With TASK, we obtain for substitutional copper on the silver site (6-fold site) in Ag2S (space group Cmcm) (1/16 substitution) a calculated max. energy gap near E_F of 1.952 eV and a calculated occupied-unoccupied gap of 1.952 eV. When undoped Ag2S (α, monoclinic) is measured, the band gap is 1.0 eV (298 K, approximate).